Compound & Symmetry & Method & Distance to the next valence band [eV] \\
\hline
RhSbSe & Pca21 & r2SCAN & 0.19 \\
MgHg3Te4 & I-42m & r2SCAN+rVV10 & 0.00 \\
Rb$_{3}$PrPm$_{2}$O$_{6}$ & C2/m, #12 & r2SCAN & 0.00 \\
NASICON-type BaTi$_{4}$(PO$_{4}$)$_{6}$ & - & r2SCAN & 0.00 \\
Na$_{2}$NbOF$_{5}$ & Cm, #8 & r2SCAN & 0.08 \\
WMoSe$_{3}$S & P3m1, #156 & r2SCAN+rVV10 & 0.11 \\
calcium carbonate & P$\bar{1}$, #2 & r2SCAN & 0.31 \\
beryllium diphosphide & P4$_{1}$2$_{1}$2, #92 & r2SCAN & 0.00 \\
Ba$_{4}$Zr$_{3}$O$_{10}$ & I4/mmm, #139 & r2SCAN & 0.00 \\
CuPt2S4 & P2/m & r2SCAN & 0.49 \\
Tl$_{2}$TeI$_{2}$Cl$_{4}$ & I4/m, #87 & r2SCAN+rVV10 & 1.06 \\
Ca2SeCl2 & R-3m & r2SCAN+rVV10 & 0.00 \\
AgSeCl5 & C2/c & r2SCAN+rVV10 & 0.24 \\
C$_{16}$H$_{24}$N$_{6}$O$_{6}$S$_{2}$ & P$\bar{1}$, #2 & r2SCAN+rVV10 & 0.19 \\
Be2(BO3)F & R-3c & r2SCAN & 0.00 \\
Cs$_{4}$LaPm$_{3}$Se$_{8}$ & R$\bar{3}$m, #166 & r2SCAN+rVV10 & 0.00 \\
RbKPdS$_{2}$ & Imm2, #44 & r2SCAN+rVV10 & 0.46 \\
CsLiLa$_{2}$S$_{4}$ & Cmcm, #63 & r2SCAN+rVV10 & 0.00 \\
KAsP$_{2}$O$_{8}$ & R$\bar{3}$, #148 & r2SCAN & 0.00 \\
Cs$_{2}$AgI$_{5}$ & Fmmm, #69 & r2SCAN+rVV10 & 0.45 \\
Ra2MgF6 & I4/mmm & r2SCAN & 0.00 \\
Sn$_{3}$GeS$_{6}$ & P2$_{1}$/m, #11 & r2SCAN+rVV10 & 0.28 \\
AgGeCl$_{3}$ & R3c, #161 & r2SCAN+rVV10 & 0.08 \\
CaCd$_{2}$P$_{2}$ & P$\bar{3}$m1, #164 & r2SCAN & 0.00 \\